DFT results

Compound	Symmetry	Case	Functional	Remark	Result
Mg3Si2(100) surface	No. 96	5.2 Å film	PET-MAD-S 1.6 (machine-learned potential)	-	surface energy σ 0.74 J m-2
SnTe5	C2/m	-	r²SCAN+rVV10	-	elastic stiffness C11 29.3 GPa; elastic stiffness C12 11.5 GPa; elastic stiffness C13 15.8 GPa; elastic stiffness C22 63.2 GPa; elastic stiffness C23 27.3 GPa; elastic stiffness C33 56.7 GPa
LuScAs2O8	No. 119	+3% shear strain between [001] and [100]	optB88-vdW	-	total energy per atom referenced to zero strain 3.065 meV atom⁻¹; shearing stress (τ) 2.193 GPa
MoRhIr2	Ama2	-	r2SCAN	-	plasma frequency 5.00 eV; RMS Fermi velocity 4.70 ×10⁵ m/s; figure of merit ρ0λ 9.96 ×10⁻¹⁶ Ω m²; minimum plasma energy ħω_p 4.60 eV; ωp,max 5.31 eV; ρλ product along the best axis 9.24 ×10⁻¹⁶ Ω m²
Rb3VO(CO3)(O2)2	No. 8	holes	HSE06+SOC	The holes are so heavy that they may hop rather than move in bands, which the calculation assumes	S (900 K, doping 1e+18 cm⁻³) 801 μV K⁻¹; S (900 K, doping 1e+19 cm⁻³) 603 μV K⁻¹; S (900 K, doping 1e+20 cm⁻³) 404 μV K⁻¹; S (900 K, doping 1e+21 cm⁻³) 200 μV K⁻¹
Sc2HfS4	No. 65	-	HSE06	-	bulk elastic modulus 80 GPa
La16In14SnRuO48	No. 2	-	r²SCANh	-	ρ 7.21 g/cc
In2Se	No. 164	-	r²SCAN+rVV10	-	ΔEf -0.39 eV/atom
melt-quenched amorphous yttrium zirconium lanthanum oxynitride (Y0.36Zr0.35La0.29O1.001N0.45)	-	-	r²SCAN+rVV10	a learned potential made the glass	mass density 5.566 g/cc; elastic modulus (E) 100.955 GPa; average coordination number of the cations 5.868; average nearest-neighbor bond length 2.305 Å; formation energy -3.045 eV/atom
CaScF5	No. 15	-	r2SCAN	-	elastic stiffness C11 180 GPa; elastic stiffness C12 15.6 GPa; elastic stiffness C13 56.6 GPa; elastic stiffness C22 139 GPa; elastic stiffness C23 46.0 GPa; elastic stiffness C33 116 GPa
ScCu2Zn2Ga2	C2/m	-	r2SCAN	-	orbital-resolved DOS at EF for Sc 3d (eV⁻¹ per Sc atom) 0.66; orbital-resolved DOS at EF for Cu 3d (eV⁻¹ per Cu atom) 0.069; orbital-resolved DOS at EF for Zn 3d (eV⁻¹ per Zn atom) 0.010; orbital-resolved DOS at EF for Ga 4s (eV⁻¹ per Ga atom) 0.023; orbital-resolved DOS at EF for Ga 4p (eV⁻¹ per Ga atom) 0.33
PbPd2Pa2S6	No. 2	-	r2SCAN	-	E_above_hull 33 meV atom⁻¹; cohesive energy of the solid 5.03 eV/atom; ρ 6.72 g/cc; DFT+SOC formation energy -1.239 eV/atom
Mn4GeS8	No. 166	-	r2SCAN	-	relative change in magnetic moment per unit volumetric strain, (dM/M)/(dV/V) 0.39; K 44.9 GPa
La3Pd2PtIn3	No. 189	-	r2SCAN	-	reflectance at a wavelength of 450 nm 46 %; reflectance at a wavelength of 550 nm 53 %; reflectance at a wavelength of 633 nm 51 %; reflectance at a wavelength of 650 nm 51 %
FeCoNi2	P4/mmm	-	LDA	doubtful: it includes the strain energy of another functional's geometry	ΔEf -0.02 eV/atom
Th7Co3	No. 186	-	r2SCAN	-	number of electrons in occupied 6d states per Th atom 2.9; mean energy of the filled thorium 6d states measured from the Fermi level -1.86 eV; number of electrons in occupied 5f states per Th atom 0.5; mean energy of the filled thorium 5f states measured from the Fermi level -1.29 eV; number of electrons in occupied 3d states per Co atom 7.9; mean energy of the filled cobalt 3d states measured from the Fermi level -1.87 eV